First-principles data

HSE06 predicts that cubic Al1 Ba1 La1 O6 Ti1 (F-43m) has a cell volume V (Z = 4) of 468.0 Å³.

r2SCAN predicts that hexagonal In1 Sn1 Sr1 (P6_3/mmc) has a conventional cell volume (Z = 4) of 379.0 Å³ and a volume per atom of 31.58 Å³.

MACE-MPA-0 (machine-learned potential) gives tetragonal Br2 O1 Rb4 (I4/mmm) a unit cell volume (14 atoms) of 527.9 Å³.

r2SCAN+rVV10 gives triclinic F6 Hf1 O1 Sn2 (P-1) a conventional cell volume of 334.0 Å³ and a number of atoms in the cell of 20.

r2SCANh predicts that rhombohedral B2 Hg1 O6 Sn1 (R-3) has a unit cell volume (hexagonal axes) of 328.5 Å³ and a number of formula units Z of 3.

PBEsol gives Ru2Co8In5Ga (I4/mmm) a cell volume V of 435.7 Å³, a number of atoms in the cell of 32 and a volume per atom of 13.62 Å³.

rev-vdW-DF2 gives monoclinic Ca1 Cd1 H6 Ru1 (Cm) a unit cell volume (Z = 2) of 171.2 Å³ and a volume per atom of 9.508 Å³.

r2SCAN predicts that orthorhombic Cu6 La5 (Cmmm) has a unit-cell volume of 526.0 Å³, a number of formula units Z of 2 and a volume per atom of 23.91 Å³.

r2SCAN gives BiSc2AlN4 (Pmmm) a conventional cell volume (Z = 1) of 96.30 Å³.

MACE-MPA-0 (machine-learned potential) predicts that MoCuNi2 (Pmm2) has a conventional cell volume of 49.60 Å³ and a number of formula units Z of 1.

PET-OMat-S (machine-learned potential) predicts that monoclinic Sc3 Si1 Te2 (C2/m) has a unit-cell volume (Z = 4) of 576.1 Å³ and a volume per atom of 24.01 Å³.

r2SCAN predicts that monoclinic Ag3 As1 Sn6 (P2/m) has a cell volume (Z = 8) of 2246 Å³.

r2SCAN+rVV10 gives trigonal Br6 Ce1 K1 Rb1 (P-31c) a unit-cell volume of 723.8 Å³, a number of formula units Z of 2 and a volume per atom of 40.21 Å³.

r2SCAN gives rhombohedral Ga2 W1 (R-3m) a cell volume (hexagonal axes, Z = 6) of 297.3 Å³.

r2SCAN predicts that URuSn (P-62m) has a volume of the conventional unit cell of 187.7 Å³ and a number of formula units Z of 3.

PBEsol predicts that hexagonal lanthanum(III) oxide (P-3m1) has a unit cell volume (5 atoms) of 79.69 Å³ and a volume per atom of 15.94 Å³.

PBEsol gives Pd10ZnHg (C2/m) a cell volume (24 atoms) of 355.5 Å³ and a volume per atom of 14.81 Å³.

LDA predicts that trigonal Al1 As1 In2 Sb2 (P3m1) has a cell volume V of 355.5 Å³ and a number of atoms in the cell of 12.

PBE+D3(BJ) gives rhombohedral Nb3 Re1 S8 (R3m) a cell volume (hexagonal axes, Z = 3) of 643.9 Å³ and a volume per atom of 17.89 Å³.

r2SCAN predicts that cubic N1 Sc3 Tl1 (Pm-3m) has a conventional cell volume of 88.25 Å³ and a number of formula units Z of 1.

r2SCAN predicts that NaCl-type magnesium telluride has a unit cell volume of 210.6 Å³, a number of atoms in the cell of 8 and a volume per atom of 26.32 Å³.

SCAN gives tetragonal Al1 In1 Mg2 Sr1 (I4mm) a unit cell volume of 265.0 Å³ and a number of atoms in the cell of 10.

r2SCAN+rVV10 predicts that trigonal Au3 Rb1 Te2 (P-3m1) has a volume of the conventional unit cell (Z = 1) of 191.7 Å³.

r2SCAN predicts that cubic GdAlO3 (gadolinium aluminate) (Pm-3m) has a cell volume V (Z = 1) of 50.85 Å³.

r2SCAN gives cubic Co12 Pt17 (I-43m) a cell volume V (Z = 2) of 796.3 Å³.

PBE gives post-perovskite CaPtO3 a volume of the unit cell of 235.4 Å³ and a number of atoms in the cell of 20.

r2SCAN+U gives tetragonal FeF3 (iron trifluoride) (P4_2/mnm) a cell volume V of 204.5 Å³, a number of atoms in the cell of 16 and a volume per atom of 12.78 Å³.

r2SCAN+D3(BJ)-ATM gives tetragonal SrIn2S4 (strontium indium sulfide) (I422) a volume of the conventional unit cell of 360.6 Å³ and a number of formula units Z of 2.

r2SCAN predicts that TiMoAs2 (P21/m) has a unit cell volume (Z = 2) of 134.1 Å³ and a volume per atom of 16.76 Å³.

HSE06+D3 predicts that rhombohedral Hf1 I8 Zr3 (R3m) has a unit cell volume (hexagonal axes) of 1105 Å³, a number of formula units Z of 3 and a volume per atom of 30.68 Å³.

LDA predicts that cubic Si1 Ta1 (P2_13) has a cell volume of 122.3 Å³ and a number of atoms in the cell of 8.

MACE-MPA-0 (machine-learned potential) predicts that Ba6Bi3Se2 (I4/mmm) has a conventional cell volume (Z = 2) of 1063 Å³ and a volume per atom of 48.33 Å³.